YNb in R3̄m; LAK; unit-cell volume (hexagonal axes) 150.4 Å³; number of formula units Z 3; volume per atom 25.06 Å³